Computed values

formula	symmetry	case	method	50% quantile of the κ_L-weighted phonon frequency distribution [cm-1]	90% quantile of the κ_L-weighted phonon frequency distribution [cm-1]
A-type Eu2O3	P-3m1	at 600 K	r²SCAN	64	267